Calculated properties

BrCsI₂ (space group R3̄m, no. 166)
functional: r²SCAN
lowest zone-center optical phonon frequency (negative if imaginary): 42.07 cm-1
mean high-frequency relative permittivity: 4.135
directionally averaged long-wavelength refractive index: 2.034

Fe₅Ni (space group P4/mmm, no. 123), uniaxial strain ε = +3% along [001]
functional: GGA-PBEsol
remark: not the ground state
volume per atom: 11.2 Å3/atom

Cu3C (space group R-3c)
functional: r²SCAN
mean density of states in a window of roughly ±0.4 eV centred on E_F: 0.479 states/eV per atom

La₂Pd₉Sr (space group R3̄m, no. 166)
functional: r²SCAN
CIELAB lightness L*: 78
CIELAB a*: 3
b* (CIELAB color): 4
chroma (C*_ab): 5